[r2SCAN+rVV10] BiO2(111) on a Si(111) substrate: work of separation (WoS) = 4.97 J/m², d_min (film–substrate) = 1.64 angstrom
[r²SCAN] Ag2PdSr5 (space group Pbam): Sr 4d partial density of states at the Fermi level per eV per Sr atom = 0.66, Pd 4d partial density of states at the Fermi level per eV per Pd atom = 0.048, Ag 4d partial density of states at the Fermi level per eV per Ag atom = 0.023
[r2SCAN+U] HoCoB5O10 (space group P21/c): total moment (4f moments not included) = 3 μB per formula unit, magnetic polarization J with 4f moments omitted = 0.23 T
[HSE06] HfPb2 (space group Cmcm): lowest q = 0 optical phonon frequency ν_opt (minus sign if imaginary) = 38.68 cm^-1
[r2SCAN+rVV10] diantimony trisulfide (Sb2S3) (space group C2/m): stiffness coefficient c46 = 0.7 GPa
[r2SCAN+rVV10] Ba2BiOSbSr2 (space group I4mm), absolute temperature 300 K: lattice thermal conductivity (κl) along [100] = 1.9 W/m·K, lattice thermal conductivity κl in the b direction = 1.9 W/m·K, phonon thermal conductivity parallel to c = 0.87 W/m·K
[r²SCAN] LiZnGaN2 (space group P63mc): crystal density = 5.18 g cm⁻³, energy above the lowest-energy combination of other phases = 78 meV per atom, energy of cohesion = 3.51 eV atom⁻¹
[r²SCAN] InMgPt (space group P-62m): shear modulus μ = 25.9 GPa, Young modulus = 70.9 GPa, lateral contraction ratio ν = 0.37, crystal density = 9.72 g cm⁻³, bulk modulus (K) = 74.8 GPa, elastic anisotropy index Aᵁ = 3.1